{"compound": "1L-PdS2 in contact with NiSi2(111)", "method": "r2SCAN+rVV10", "remark": "the sheet didn't stay whole", "Wad (unrelaxed) [J m⁻²]": 1.493, "sheet-to-surface distance [angstrom]": 2.449, "work function Φ of the contact [eV]": 4.690, "vacuum level (VL) shift due to the added sheet [eV]": 0.225}
{"compound": "1L-GaTe in contact with Ag(111)", "method": "r2SCAN+rVV10", "Wad (unrelaxed) [J m⁻²]": 0.631, "sheet-to-surface distance [angstrom]": 2.751, "work function Φ of the contact [eV]": 4.279}
{"compound": "1L-PtSe2 in contact with Tl(10-10)", "method": "r2SCAN+rVV10", "Wad (unrelaxed) [J m⁻²]": 0.530, "sheet-to-surface distance [angstrom]": 2.74, "work function Φ of the contact [eV]": 3.68, "vacuum level (VL) shift due to the added sheet [eV]": 1.00}
{"compound": "1L-InSe in contact with Pd(111)", "method": "r2SCAN+rVV10", "Wad (unrelaxed) [J m⁻²]": 1.209, "sheet-to-surface distance [angstrom]": 2.254, "work function Φ of the contact [eV]": 5.330, "vacuum level (VL) shift due to the added sheet [eV]": -0.557}